{"compound": "perovskite potassium trifluoromagnesate", "system": "S dopant on a F site", "method": "DD-RSH-CAM", "remark": "further charges may be stable", "triple donor level (+3/+2) above E_v [eV]": 4.32, "triple donor level (+3/+2) below E_c [eV]": 9.71, "double donor level (+2/+1) above E_v [eV]": 4.77, "double donor level (+2/+1) below E_c [eV]": 9.27, "donor level (+1/0) above E_v [eV]": 5.86, "donor level (+1/0) below E_c [eV]": 8.17}
{"compound": "Sr5As4", "space_group": "Cmce", "method": "r2SCAN+rVV10", "magnetic moment [μB/atom]": 0.00}
{"compound": "LaRuRh", "space_group": "No. 74", "method": "r2SCAN meta-GGA", "softest optical mode frequency at q = 0 (negative if unstable) [cm-1]": 78.26}
{"compound": "pyrite-type RuS2", "space_group": "Pa-3", "method": "r2SCAN meta-GGA", "bandgap pressure coefficient α_P [meV/GPa]": -2.6, "calculated hydrostatic deformation potential of the gap (dE_g/dlnV) [eV]": 0.47, "calculated direct-gap volume deformation potential a_V [eV]": -0.14, "incompressibility K [GPa]": 183}